Calculated properties

Formula	Symmetry	System	Functional	Remark	Atomic volume [Å3/atom]
SrMg2Ga2N4 (strontium magnesium gallium nitride)	Cm	-	r2SCAN	-	12.8
LaDyCo4B2C2	Amm2	1 + 1 superlattice	r2SCAN	not the ground state	12.1